{"formula": "rhombohedral RhYBa3O6", "sg": "#167", "xc": "r2SCAN", "vibrational entropy (50 K) [J/(mol K)]": 23, "vibrational entropy (100 K) [J/(mol K)]": 80, "vibrational entropy (200 K) [J/(mol K)]": 189, "vibrational entropy (298 K) [J/(mol K)]": 276, "vibrational entropy (600 K) [J/(mol K)]": 451, "vibrational entropy (1000 K) [J/(mol K)]": 587}
{"formula": "hexagonal Co3Sc2Si", "sg": "#194", "xc": "r2SCAN", "energy above hull [meV/atom]": 15, "cohesive energy [eV/atom]": 5.00, "states at Fermi level [per eV per atom]": 0.68, "unenhanced Sommerfeld coefficient [mJ/(mol K²)]": 9.66, "density [g/cm³]": 5.90}